Simulation summary

## ZnGaPO in Pmc21
DFT (PBEsol) results
cell volume: 124.3 Å³
number of formula units Z: 2